formula; symmetry; case; method; remark; result
chalcopyrite CuAlS2; I-42d; electrons; HSE06 + SOC; -; "max. power factor/τ (T = 300 K) 9.4 ×10¹⁰ W/(m K² s); max. power factor/τ (T = 600 K) 30 ×10¹⁰ W/(m K² s); max. power factor/τ (T = 900 K) 54 ×10¹⁰ W/(m K² s)"
InAgTeSe; I2₁2₁2₁, no. 24; positive charge carriers (holes); HSE06 + SOC; -; "max. power factor/τ (T = 300 K) 5.8 ×10¹⁰ W/(m K² s); max. power factor/τ (T = 600 K) 17 ×10¹⁰ W/(m K² s); max. power factor/τ (T = 900 K) 32 ×10¹⁰ W/(m K² s)"
GaInS₃; Cmc2₁, no. 36; positive charge carriers (holes); r2SCAN + SOC; -; "max. power factor/τ (T = 300 K) 24 ×10¹⁰ W/(m K² s); max. power factor/τ (T = 600 K) 48 ×10¹⁰ W/(m K² s); max. power factor/τ (T = 900 K) 64 ×10¹⁰ W/(m K² s)"
ZnCaSrN₂; I4mm, no. 107; positive charge carriers (holes); HSE06 + SOC; -; "max. power factor/τ (T = 300 K) 15 ×10¹⁰ W/(m K² s); max. power factor/τ (T = 600 K) 33 ×10¹⁰ W/(m K² s); max. power factor/τ (T = 900 K) 49 ×10¹⁰ W/(m K² s)"
CuSiAsS; R3m; electrons; HSE06 + SOC; -; "max. power factor/τ (T = 300 K) 14 ×10¹⁰ W/(m K² s); max. power factor/τ (T = 600 K) 53 ×10¹⁰ W/(m K² s); max. power factor/τ (T = 900 K) 110 ×10¹⁰ W/(m K² s)"
NH₄Be₂BO₃F₂; R3, no. 146; positive charge carriers (holes); HSE06 + SOC; -; "max. power factor/τ (T = 300 K) 15 ×10¹⁰ W/(m K² s); max. power factor/τ (T = 600 K) 23 ×10¹⁰ W/(m K² s); max. power factor/τ (T = 900 K) 25 ×10¹⁰ W/(m K² s)"
ZnInAlTe3Se; P1; electrons; r2SCAN + SOC; -; "max. power factor/τ (T = 300 K) 7.3 ×10¹⁰ W/(m K² s); max. power factor/τ (T = 600 K) 22 ×10¹⁰ W/(m K² s); max. power factor/τ (T = 900 K) 38 ×10¹⁰ W/(m K² s)"
CuGaTeSe; I212121; electrons; HSE06 + SOC; -; "max. power factor/τ (T = 300 K) 3.3 ×10¹⁰ W/(m K² s); max. power factor/τ (T = 600 K) 12 ×10¹⁰ W/(m K² s); max. power factor/τ (T = 900 K) 25 ×10¹⁰ W/(m K² s)"
LiCs₂AsO₄; Cmc2₁, no. 36; negative charge carriers (e⁻); HSE06 + SOC; -; "max. power factor/τ (T = 300 K) 2.7 ×10¹⁰ W/(m K² s); max. power factor/τ (T = 600 K) 7.5 ×10¹⁰ W/(m K² s); max. power factor/τ (T = 900 K) 13 ×10¹⁰ W/(m K² s)"
TbBa₂SbO₆; Fm3̄m, no. 225; positive charge carriers (holes); r2SCAN + SOC; -; "max. power factor/τ (T = 300 K) 34 ×10¹⁰ W/(m K² s); max. power factor/τ (T = 600 K) 58 ×10¹⁰ W/(m K² s); max. power factor/τ (T = 900 K) 66 ×10¹⁰ W/(m K² s)"
olivine-type Al₂MgS₄; -; positive charge carriers (holes); r2SCAN + SOC; -; "max. power factor/τ (T = 300 K) 18 ×10¹⁰ W/(m K² s); max. power factor/τ (T = 600 K) 37 ×10¹⁰ W/(m K² s); max. power factor/τ (T = 900 K) 46 ×10¹⁰ W/(m K² s)"
SbTeI; C2/m, no. 12; positive charge carriers (holes); r2SCAN + SOC; The undoped crystal's own electrons and holes change the coefficient by 10 μV/K or more up to 10¹⁹ per cm³ at 900 K, and the second set's often at heavier doping and lower temperature too. Those values hang on the gap, and on giving electrons and holes the same relaxation time. r2SCAN usually makes a gap too narrow. HSE06 gives these bands a gap of 1.04 eV; peak τ-scaled power factor σS²/τ at 300 K under the constraint abs(S) ≥ 100 μV K⁻¹ 7.6 ×10¹⁰ W/(m K² s)
CrCdO₄; Cmcm, no. 63; negative charge carriers (e⁻); HSE06 + SOC; -; "max. power factor/τ (T = 300 K) 11 ×10¹⁰ W/(m K² s); max. power factor/τ (T = 600 K) 27 ×10¹⁰ W/(m K² s); max. power factor/τ (T = 900 K) 32 ×10¹⁰ W/(m K² s)"
zircon-type ScAsO₄; -; negative charge carriers (e⁻); HSE06 + SOC; -; "max. power factor/τ (T = 300 K) 5.7 ×10¹⁰ W/(m K² s); max. power factor/τ (T = 600 K) 19 ×10¹⁰ W/(m K² s); max. power factor/τ (T = 900 K) 35 ×10¹⁰ W/(m K² s)"
ZrPbF₆; Cmme, no. 67; positive charge carriers (holes); HSE06 + SOC; -; peak τ-scaled power factor σS²/τ at 300 K under the constraint abs(S) ≥ 100 μV K⁻¹ 14 ×10¹⁰ W/(m K² s)
Ca₆Si₂O; Fm3̄m, no. 225; negative charge carriers (e⁻); HSE06 + SOC; -; "max. power factor/τ (T = 300 K) 4.9 ×10¹⁰ W/(m K² s); max. power factor/τ (T = 600 K) 15 ×10¹⁰ W/(m K² s); max. power factor/τ (T = 900 K) 34 ×10¹⁰ W/(m K² s)"